Calculations on Mg3HgTe4 (I-42m) with r2SCAN+rVV10 yield a magnetic moment of 0.00 μB/formula unit.
Calculations on GaHf5Sb3 (P6_3/mcm, No. 193) with r²SCAN yield a magnetic moment of 0.00 μB/formula unit.
Calculations on CeFeO3 (R-3c, No. 167) with PBEsol (remark: doubtful; another spin order may be lower) yield a magnetic moment of 1.84 μB/formula unit.
Calculations on cubic perovskite CaCl3Cs with r²SCAN yield a magnetic moment of 0.00 μB/formula unit.
With PBE, we obtain for rock-salt RaS a magnetic moment of 0.00 μB/formula unit.
Calculations on Cr2O4Pb (Fd-3m, No. 227) with r2SCAN+U yield a magnetic moment of 6.00 μB/formula unit.
Calculations on BC5Cs (Amm2, No. 38) with r²SCAN yield a magnetic moment of 0.00 μB/formula unit.
With WC, we obtain for F6HfV (Fm-3m, No. 225) (remark: other calculations of this phase find no net moment) a magnetic moment of 3.00 μB/formula unit.
With PBEsol, we obtain for B3Re (P-6m2, No. 187) a magnetic moment of 0.00 μB/formula unit.
Calculations on CuO2Pd (I4_1/amd, No. 141) with r²SCAN yield a magnetic moment of 0.00 μB/formula unit.
With r²SCAN, we obtain for BaPt2Sb2 (C2/m, No. 12) a magnetic moment of 0.00 μB/formula unit.
With r²SCAN, we obtain for PtRuV (I4_1/amd, No. 141) a magnetic moment of 0.46 μB/formula unit.